DFT results

| Compound | Space group | Theory | Remark | Bulk over shear modulus | Longitudinal sound speed [km/s] | Transverse sound speed [km/s] | Mean sound speed [km/s] | Debye temperature [K] | Minimum lattice thermal conductivity [W/(m K)] |
|---|---|---|---|---|---|---|---|---|---|
| In6LaRh4 | #121 | DFT (r2SCAN) | metallic, and in good metals electrons carry most of the heat | 3.17 | 4.13 | 1.95 | 2.19 | 234 | 0.57 |
| P2SbSe6Tl | #4 | r²SCAN+rVV10 | - | 2.09 | 2.57 | 1.39 | 1.55 | 154 | 0.33 |
| In4LaRh2Sr | #38 | DFT (r2SCAN) | metallic, and in good metals electrons carry most of the heat | 2.50 | 3.70 | 1.89 | 2.11 | 220 | 0.51 |
| Ag2O7P2 | #12 | DFT (r2SCAN) | - | 2.52 | 5.32 | 2.71 | 3.04 | 388 | 1.1 |
| Cu2SeS | P-4m2 | DFT (r2SCAN) | metallic, and in good metals electrons carry most of the heat | 5.54 | 4.45 | 1.70 | 1.93 | 216 | 0.62 |
| Ba2PdSb2 | #12 | r²SCAN+rVV10 | metallic, and in good metals electrons carry most of the heat | 2.05 | 3.41 | 1.85 | 2.07 | 191 | 0.38 |
| AlCFe2Mn | #12 | DFT (r2SCAN) | metallic, and in good metals electrons carry most of the heat | 1.50 | 6.84 | 4.06 | 4.50 | 593 | 1.6 |
| AlCo2YZr | #44 | DFT (r2SCAN) | metallic, and in good metals electrons carry most of the heat | 2.45 | 5.16 | 2.66 | 2.97 | 342 | 0.87 |
| Ge4IrPt2 | #12 | DFT (r2SCAN) | metallic, and in good metals electrons carry most of the heat | 2.06 | 4.48 | 2.43 | 2.72 | 315 | 0.79 |
| CuLi3O3 | #136 | DFT (r2SCAN) | - | 2.29 | 6.43 | 3.38 | 3.78 | 530 | 1.6 |
| FeV3Zr2 | #166 | DFT (r2SCAN) | metallic, and in good metals electrons carry most of the heat | 2.44 | 5.19 | 2.67 | 2.99 | 352 | 0.92 |
| MgRuY | #189 | DFT (r2SCAN) | metallic, and in good metals electrons carry most of the heat | 2.30 | 4.86 | 2.55 | 2.85 | 311 | 0.74 |